First-principles data

Compound  Symmetry  Method  Result
Bi4Sc5S  I4/mmm  PBEsol  unit cell volume (20 atoms) 489.5 Å³; volume per atom 24.47 Å³
ZnMgSSe  P3m1  r²SCAN+D3(BJ)-ATM  unit-cell volume 90.08 Å³; number of formula units Z 1
W3Mo5  P4/mmm  PET-OMAD-S (machine-learned potential)  unit-cell volume 123.7 Å³; number of atoms in the cell 8; volume per atom 15.47 Å³
CeIr4Be4  P42/nmc  r2SCAN  unit-cell volume (18 atoms) 237.8 Å³
SnZrSrBaO6  P4/mmm  PBE  cell volume 293.2 Å³; number of atoms in the cell 20; volume per atom 14.66 Å³
P2I3Cl11  Cm  r²SCAN+D4  volume of the unit cell 1134 Å³; number of formula units Z 2
Heusler SnRu2Hf  Fm-3m  PBEsol  cell volume 258.7 Å³; number of formula units Z 4
Co4GeSi  Pbam  PBEsol  cell volume V 256.8 Å³; number of atoms in the cell 24
As4Se3  Pnma  r²SCAN+D4  conventional cell volume (Z = 4) 836.4 Å³
TiBaAs2  P63/mmc  PBEsol  cell volume V (Z = 2) 188.6 Å³
Mn2Sr2SbAs3  Imm2  r²SCAN+rVV10  unit cell volume 385.0 Å³; number of formula units Z 2; volume per atom 24.06 Å³
C9H5N  P-1  PET-MAD-S 1.6+D3(BJ) (machine-learned potential)  unit cell volume (30 atoms) 335.7 Å³; volume per atom 11.19 Å³
Rh5In4Li2NaF30  P-3  r2SCAN  unit cell volume (42 atoms) 526.7 Å³
PdCuSbO  P4/nmm  MS-PBEl  volume of the conventional unit cell 146.6 Å³; number of atoms in the cell 8
In2AsBr3  P4/mmm  MACE-MPA-0 (machine-learned potential)  unit cell volume (6 atoms) 181.8 Å³; volume per atom 30.29 Å³
Ga2Pt2YSr  P-3m1  r2SCAN  volume of the conventional unit cell 131.8 Å³; number of atoms in the cell 6